Simulation summary

| Crystal | Symmetry | Theory | Average 400–700 nm optical absorption per particle volume for a small spherical nanoparticle in water [μm² per μm³] |
|---|---|---|---|
| Co3FeNb2 | P63/mmc, No. 194 | r2SCAN meta-GGA | 10.5 |